Simulation summary

r2SCAN predicts that Cs2Au2Zn2Te3Se in Cm has an atomic volume of 33.7 Å³ per atom.

r²SCAN+rVV10 predicts that Sc2SiS in I41/amd, tetragonal has an atomic volume of 19.0 Å³ per atom.

MACE-MPA-0 (machine-learned potential) predicts that pyrochlore lutetium dititanate has an atomic volume of 11.5 Å³ per atom.

r²SCAN+U gives CuAl2SiO6 in P1, triclinic an atomic volume of 8.6 Å³ per atom.